First-principles data

Crystal, Symmetry, Functional, Result
tetragonal intermetallic Cd4Co, #87, PET-OMat-S (machine-learned potential), volume of the conventional unit cell (Z = 2) 195.5 Å³
ZnIn2Se4, P-42m, r2SCAN meta-GGA, unit cell volume 190.8 Å³; number of atoms in the cell 7
triclinic Co16MoO37Te7, #1, r2SCAN+U+rVV10, unit cell volume 743.0 Å³; number of atoms in the cell 61
body-centered cubic Ag, -, DFT (PBEsol), volume of the unit cell 33.57 Å³; number of atoms in the cell 2
Zr7Ti(P2O7)8, P-1, PBE0, unit cell volume 1186 Å³; number of formula units Z 1
Y3PtAg2, P4/mmm, MACE-MPA-0 (machine-learned potential), conventional cell volume (Z = 1) 140.0 Å³
tetragonal silver copper sulfide AgCu2S2, #113, DFT (PBEsol), cell volume V 162.4 Å³; number of atoms in the cell 10
cubic intermetallic SmAg4In3, #229, r2SCAN meta-GGA, volume of the unit cell 348.0 Å³; number of atoms in the cell 16; volume per atom 21.75 Å³
Sc2Sn, P4/nmm, DFT (PBEsol), volume of the unit cell 138.3 Å³; number of atoms in the cell 6
α-CsCl, Pm-3m, B3LYP, volume of the unit cell (2 atoms) 77.26 Å³
tetragonal CdSiAs2, #115, DFT (PBEsol), conventional cell volume (4 atoms) 95.51 Å³; volume per atom 23.88 Å³
Sb2SSeI2, Pmn21, PBE+D3(BJ), cell volume V 357.5 Å³; number of formula units Z 2
rhombohedral intermetallic Sr3GdAl8, #160, r2SCAN meta-GGA, "unit-cell volume (hexagonal axes, Z = 3) 814.0 Å³; volume per atom 22.61 Å³"
monoclinic V4KO10F, #8, r2SCAN meta-GGA, cell volume (Z = 2) 488.3 Å³
tetragonal BiSc2O4I, #123, DFT (PBEsol), unit-cell volume (8 atoms) 151.1 Å³; volume per atom 18.89 Å³
tetragonal strontium barium sulfide Sr4BaS5, #139, r2SCAN meta-GGA, conventional cell volume 576.0 Å³; number of formula units Z 2
TaNi2Si2, I4/mmm, r2SCAN meta-GGA, volume of the conventional unit cell (Z = 2) 126.5 Å³
orthorhombic intermetallic Mg6Pd2AlGa, #25, PET-MAD-S 1.6 (machine-learned potential), unit-cell volume 189.6 Å³; number of formula units Z 1; volume per atom 18.96 Å³
Ti2Ga, P63/mmc, r2SCAN meta-GGA, cell volume (6 atoms) 95.88 Å³; volume per atom 15.98 Å³
orthorhombic intermetallic ScVAl2, #47, DFT (PBEsol), unit cell volume 64.59 Å³; number of atoms in the cell 4
tetragonal Ga2Co2Ir2FeMn, #115, PET-OMat-S (machine-learned potential), conventional cell volume (Z = 1) 103.8 Å³; volume per atom 12.97 Å³
SiGe, R3m, DFT (PBEsol), unit cell volume (hexagonal axes) 511.3 Å³; number of formula units Z 12
hexagonal strontium silver arsenide SrAgAs, #194, r2SCANh, conventional cell volume (Z = 2) 148.9 Å³; volume per atom 24.82 Å³
trigonal intermetallic MgMnBi2, #164, r2SCAN meta-GGA, volume of the conventional unit cell 103.7 Å³; number of atoms in the cell 4; volume per atom 25.92 Å³